{"formula": "SnSb2Te4", "sg": "R-3m", "case": "free-standing 2D crystal, layer number N = 1", "xc": "LDA", "energy of cleavage [J m⁻²]": 0.4}
{"formula": "WSeS", "sg": "C2/m", "case": "free-standing 2D crystal, 2-layer", "xc": "PBE+D3(BJ)", "energy of cleavage [J m⁻²]": 0.6}
{"formula": "TiSnS2Se2", "sg": "Pm", "case": "free-standing 2D crystal, 2-layer", "xc": "r2SCAN+D3(BJ)-ATM", "energy of cleavage [J m⁻²]": 0.3}
{"formula": "niobium selenide (NbSe2)", "sg": "P63/mmc", "case": "free-standing 2D crystal, 2-layer", "xc": "PBE+D3(BJ)", "energy of cleavage [J m⁻²]": 0.7}
{"formula": "Sb2STe2", "sg": "R3m", "case": "free-standing 2D crystal, 3-layer", "xc": "r2SCAN+D3(BJ)", "remark": "doubtful: it includes the strain energy of another functional's geometry", "energy of cleavage [J m⁻²]": 0.4}
{"formula": "B4N3P", "sg": "R-3m", "case": "free-standing 2D crystal, layer number N = 1", "xc": "PBE+D3(BJ)", "energy of cleavage [J m⁻²]": 0.3}
{"formula": "BN", "sg": "P-6m2", "case": "free-standing 2D crystal, layer number N = 1", "xc": "non-SCC DFTB+LJ (tight binding)", "remark": "doubtful: it includes the strain energy of another functional's geometry", "energy of cleavage [J m⁻²]": 0.5}
{"formula": "Bi3SbTe6", "sg": "Cm", "case": "free-standing 2D crystal, 2-layer", "xc": "PET-MAD-S 1.6+D3(BJ) (machine-learned potential)", "energy of cleavage [J m⁻²]": 0.3}